DFT results

| compound | space group | functional | average of the 6 shortest interatomic distances from the Bi site [angstrom] |
|---|---|---|---|
| monoclinic Y$_2$ScBiS$_6$ | C2/m | PBEsol | 2.766 |